First-principles data

Q: What does r2SCAN+rVV10 give for zirconyl carbonate [P-1]?
A: The unit cell volume is 309.4 Å³, the number of formula units Z is 4 and the volume per atom is 12.89 Å³.